Computed values

AuCu3-type YTl3 (Pm-3m)
functional: WC
cell volume V: 102.7 Å³
number of atoms in the cell: 4

VCoB₈ (P2₁2₁2)
functional: DFT (PBE)
cell volume V: 149.6 Å³
number of formula units Z: 2

KMgBiH₆ (P3m1)
functional: MACE-MPA-0 (machine-learned potential)
cell volume V (9 atoms): 159.3 Å³

La₂PdO₄ (Cmce)
functional: DFT (PBE)
cell volume V (28 atoms): 428.2 Å³